* orthorhombic PbTa2 [Cmcm]: r²SCAN cell volume V (12 atoms) 235.5 Å³, volume per atom 19.63 Å³
* orthorhombic CuMo2Rh [Pmmm]: PET-MAD-S 1.6 (machine-learned potential) unit cell volume (Z = 1) 56.15 Å³, volume per atom 14.04 Å³
* cubic indium monofluoride [Fm-3m]: r2SCAN+rVV10 unit-cell volume 160.9 Å³, number of atoms in the cell 8
* monoclinic Ga4In2SSe2Te3 [Cm]: r2SCAN+D3(BJ) cell volume V (Z = 2) 699.5 Å³
* cubic AuPt6Sb [Fm-3m]: HSE unit cell volume 512.5 Å³, number of atoms in the cell 32
* rhombohedral Bi2GeS4 [R-3m]: rev-vdW-DF2 volume of the conventional unit cell (hexagonal axes, 21 atoms) 512.4 Å³
* monoclinic BiLaNa2S4 [C2]: r2SCAN+rVV10 conventional cell volume 388.8 Å³, number of formula units Z 2, volume per atom 24.30 Å³
* tetragonal CaFMgP [P4/nmm]: rev-vdW-DF2 volume of the conventional unit cell 142.5 Å³, number of atoms in the cell 8
* monoclinic Ag2Sr2Zn [C2/m]: LDA volume of the unit cell (10 atoms) 247.4 Å³
* triclinic silver dichromate [P-1]: r2SCAN+U conventional cell volume (Z = 2) 305.6 Å³
* monoclinic dibenzotetrathiafulvalene [P2/c]: r2SCAN+rVV10 unit-cell volume (52 atoms) 625.6 Å³
* trigonal Hf2NPt2 [P-3m1]: r²SCAN unit-cell volume 79.20 Å³, number of atoms in the cell 5